Q: What does r2SCAN give for Hf3Nb2B6 in Cmmm?
A: The mean interband ε″ (800–2500 nm) is 23.

Task: estimate the r2SCAN result for Ba2AgAl7 in P-4m2.
Answer: mean interband ε″ (800–2500 nm) 28

Q: What does r²SCAN+rVV10 give for La6P5S in C2/m?
A: The mean interband ε″ (800–2500 nm) is 0.66.

Task: estimate the r2SCAN result for Cr2MnFe in Pmmm.
Answer: mean interband ε″ (800–2500 nm) 22

Q: What does r²SCAN+rVV10 give for Ac3SiSe2 in Immm?
A: The mean interband ε″ (800–2500 nm) is 3.4.

Task: estimate the r2SCAN result for BaCu2Si2 in I4/mmm.
Answer: mean interband ε″ (800–2500 nm) 12

Q: What does r2SCAN give for Ba2MgZn4Si3 in P-4m2?
A: The mean interband ε″ (800–2500 nm) is 18.

Task: estimate the r2SCAN result for TaNbZn2 in P4/mmm.
Answer: mean interband ε″ (800–2500 nm) 25

Q: What does r2SCAN give for Ta2Pd9Te in P4/mmm?
A: The mean interband ε″ (800–2500 nm) is 31.

Task: estimate the r2SCAN result for Y2Pd5Ag in Pbam.
Answer: mean interband ε″ (800–2500 nm) 5.1

Task: estimate the r2SCAN result for RbCoOsP2 in I-4m2.
Answer: mean interband ε″ (800–2500 nm) 6.0

Q: What does r2SCAN give for Hf6CoGe2 in P-62m?
A: The mean interband ε″ (800–2500 nm) is 32.

Q: What does r2SCAN give for Nb3AuN in Cmcm?
A: The mean interband ε″ (800–2500 nm) is 43.

Q: What does r2SCAN give for Sr2ZrPd3As4 in P-4m2?
A: The mean interband ε″ (800–2500 nm) is 13.

Task: estimate the r2SCAN result for Nb3MoIr4 in Pmmm.
Answer: mean interband ε″ (800–2500 nm) 30

Q: What does r2SCAN give for Hf6Sn2P in P-62m?
A: The mean interband ε″ (800–2500 nm) is 35.

Q: What does r2SCAN give for Y4Ni2Pd in I-42d?
A: The mean interband ε″ (800–2500 nm) is 41.

Q: What does r2SCAN give for Hf3Rh5 in Pbam?
A: The mean interband ε″ (800–2500 nm) is 39.

Task: estimate the r2SCAN result for RuRh4Ga5 in P4/mmm.
Answer: mean interband ε″ (800–2500 nm) 23

Task: estimate the r2SCAN result for MgPt5Zn2 in I4/mmm.
Answer: mean interband ε″ (800–2500 nm) 54

Task: estimate the r2SCAN result for HfRhIrSn in I-4m2.
Answer: mean interband ε″ (800–2500 nm) 27

Task: estimate the r2SCAN result for BaScGe in P4/nmm.
Answer: mean interband ε″ (800–2500 nm) 11

Task: estimate the r2SCAN result for FeRhGa2 in P4/mmm.
Answer: mean interband ε″ (800–2500 nm) 28

Q: What does r2SCAN give for LiYbGaF6 in P-31c?
A: The mean interband ε″ (800–2500 nm) is 0.32.